First-principles data

NbFeSb [F-43m] was studied in PET-OMat-S (machine-learned potential), where its unit-cell volume (12 atoms) equals 211.8 Å³ and its volume per atom equals 17.65 Å³.
Within PBEsol, Ag₂KRbTe₂ [P-3m1] is found to have a cell volume of 192.2 Å³ and a number of formula units Z of 1.
CuW [P-1] was studied in EAM (force field) (remark: doubtful), where its conventional cell volume (4 atoms) equals 59.00 Å³ and its volume per atom equals 14.75 Å³.
IrSc₆O₁₂ [R-3] was studied in r²SCAN, where its unit cell volume (hexagonal axes, Z = 3) equals 644.7 Å³.
SrZn2P4 [I4/mmm] was studied in PET-MAD-S 1.6 (machine-learned potential), where its unit cell volume equals 289.7 Å³, its number of formula units Z equals 2 and its volume per atom equals 20.69 Å³.
Within PET-MAD-S 1.6 (machine-learned potential), Cd4SSe2Te [P4mm] is found to have a conventional cell volume of 191.5 Å³ and a number of formula units Z of 1.
Within SevenNet-0 (machine-learned potential), Mn3WV8 [P-4m2] is found to have a unit cell volume (12 atoms) of 159.5 Å³ and a volume per atom of 13.29 Å³.
Sn₂Mn₆YGe₄ [P-6m2] was studied in MACE-MPA-0 (machine-learned potential), where its unit cell volume (Z = 1) equals 207.9 Å³.
Within AM05, TlLa₂MgN [P4/mmm] is found to have a unit cell volume (5 atoms) of 118.0 Å³ and a volume per atom of 23.60 Å³.
Within r2SCAN+rVV10, 2H-tungsten disulphide is found to have a unit-cell volume (6 atoms) of 108.7 Å³.
Li6SiWTe8 [P-42m] was studied in AM05, where its unit cell volume (Z = 1) equals 585.0 Å³.
Within PET-OMat-S (machine-learned potential), PdZr [Cmcm] is found to have a cell volume (8 atoms) of 152.5 Å³.